Crystal & Symmetry & Case & Functional & Result \\
\hline
Zr₃Ti₃N & P1 & at 6 GPa & MACE-MPA-0 (machine-learned potential) & volume 17.3 Å³ per atom \\
La₃Co₇Ni₂ & R3̄m & - & r²SCAN & nearest neighbours (Co–Co) 2.46 Å; nearest neighbours (Co–Ni) 2.49 Å; nearest neighbours (La–Ni) 2.86 Å; nearest neighbours (La–Co) 2.94 Å \\
InGa₂AlO₆ & R3̄ & - & GGA-PBEsol & static permittivity 13.6 \\
Mn₂Pt₉Sn & P4/mmm & neutral Sn_Mn, 24-atom cell & GGA-PBEsol & density of states within about 0.4 eV of the Fermi level 0.696 states/eV per atom; spin polarisation near the Fermi level 29.25 %; net spin moment of the cell 13.06 μB; largest spin moment on one atom 3.862 μB \\
Ca₂AuZn₂ & C2/m & - & r²SCAN & states at the Fermi level per eV per atom of its element (Ca 3d) 0.58; states at the Fermi level per eV per atom of its element (Au 5d) 0.046; states at the Fermi level per eV per atom of its element (Zn 3d) 0.005 \\
V₂SiO₅ & Fddd & - & r2SCAN+U & mean Bader charge (V) 1.99 e; mean Bader charge (Si) 3.33 e; mean Bader charge (O) -1.46 e \\
Cs₃NiCl₅ & I4/mcm & - & r2SCAN+U+rVV10 & density 3.52 g/cm³ \\
1L-h-BN on an As (011̄2) electrode & - & - & r2SCAN+rVV10 with HSE06 band edges & electron barrier 3.242 eV; hole barrier 2.379 eV \\
MgZn₂As₂ & P3̄m1 & - & r²SCAN & nearest neighbours (Zn–As) 2.50 Å; nearest neighbours (Mg–As) 2.83 Å \\
Li₂TaN₂F & Pmmn & - & r²SCAN & hole mass (along a) 0.25 m_e; hole mass (along b) 0.33 m_e \\
La₂Ru₃Ir & R3̄m & - & r²SCAN & bulk modulus 160 GPa \\
FeRhIr₂ & Pmm2 & - & r²SCAN & states at the Fermi level 0.92 per eV per atom \\